DFT results

| Compound | Space group | Theory | ⟨ε2^inter⟩ (800–2500 nm) |
|---|---|---|---|
| Ta₂ZnGa₂Al₃ | #115 | DFT-r2SCAN | 15 |
| NdMgSi2 | I41/amd | DFT-r2SCAN | 31 |
| Y₂Ir₃Si | #166 | DFT-r2SCAN | 41 |
| Pd₃Cu₂Zn | #164 | DFT-r2SCAN | 26 |
| Hf6CuZn5 | Immm | DFT-r2SCAN | 27 |
| EuNiIn2 | Cmcm | DFT-r2SCAN | 31 |
| TaCoIr | #194 | DFT-r2SCAN | 27 |
| Y2Ru3PtSi4 | P-4m2 | DFT-r2SCAN | 27 |
| GdZnAl | #194 | DFT-r2SCAN | 19 |
| ZrTiBi4 | I422 | r2SCAN+rVV10 | 41 |
| Hf2ZrP | Cmcm | DFT-r2SCAN | 27 |
| ScTiRuRh | #99 | DFT-r2SCAN | 43 |
| Ta₃MnGa₂C₂ | #156 | DFT-r2SCAN | 32 |
| La₄Au | #87 | DFT-r2SCAN | 46 |
| Sr2NiAuSn4 | Amm2 | DFT-r2SCAN | 22 |
| LaIrC₂ | #38 | DFT-r2SCAN | 4.4 |